Simulation summary

With r2SCAN and r2SCAN+rVV10, we obtain for tetragonal AgInSe4Sn in I-4, tetragonal a largest component of the Pockels tensor of 7.46 pm/V, a (n³r)_max of 165 pm/V and a maximum electro-optic figure of merit n³r/ε (ε along the field) of 15.4 pm/V.
Calculations on monoclinic Ba3Ge4O14Sc2 in C2, monoclinic with r2SCAN yield a largest component of the Pockels tensor of 2.58 pm/V, a (n³r)_max of 16.6 pm/V and a maximum electro-optic figure of merit n³r/ε (ε along the field) of 1.45 pm/V.
With r2SCAN and r2SCAN+rVV10, we obtain for monoclinic molybdenum(VI) oxide in Pc, monoclinic a largest component of the Pockels tensor of 12.0 pm/V, a (n³r)_max of 138 pm/V and a maximum electro-optic figure of merit n³r/ε (ε along the field) of 5.72 pm/V.
With r2SCAN, we obtain for monoclinic CdCu2S2SiTe2 in C2, monoclinic a largest component of the Pockels tensor of 5.43 pm/V, a (n³r)_max of 145 pm/V and a maximum electro-optic figure of merit n³r/ε (ε along the field) of 12.6 pm/V.
Calculations on monoclinic BiGaTe in Cm, monoclinic with r2SCAN and r2SCAN+rVV10 yield a largest component of the Pockels tensor of 6.42 pm/V, a (n³r)_max of 168 pm/V and a maximum electro-optic figure of merit n³r/ε (ε along the field) of 17.7 pm/V.
With r2SCAN, we obtain for orthorhombic ordered AgGe0.5Si0.5S2 in Pmn2_1, orthorhombic a largest component of the Pockels tensor of 9.80 pm/V, a (n³r)_max of 218 pm/V and a maximum electro-optic figure of merit n³r/ε (ε along the field) of 6.08 pm/V.
Calculations on hexagonal zinc telluride in P6_422, hexagonal with r2SCAN and r2SCAN+rVV10 yield a largest component of the Pockels tensor of 0.38 pm/V, a (n³r)_max of 14.3 pm/V and a maximum electro-optic figure of merit n³r/ε (ε along the field) of 0.94 pm/V.
Calculations on monoclinic GeNb2O6 in Cc, monoclinic with r2SCAN yield a largest component of the Pockels tensor of 15.5 pm/V, a (n³r)_max of 248 pm/V and a maximum electro-optic figure of merit n³r/ε (ε along the field) of 5.54 pm/V.